| formula | symmetry | method | conventional cell volume [Å³] | number of formula units Z |
|---|---|---|---|---|
| cubic perovskite calcium hafnium oxide | Pm-3m, #221 | vdW-DF | 70.82 | 1 |
| Cs4BiTaF12 | P-3m1 | PW91 | 401.4 | 1 |